{"formula": "MgWN2", "sg": "R3m", "xc": "DFT-HSE06", "computed band-gap energy [eV]": 1.4}
{"formula": "orthorhombic barium titanium oxide Ba3Ti2O7", "sg": "No. 42", "xc": "GW (G0W0@r2SCAN)", "computed band-gap energy [eV]": 4.2}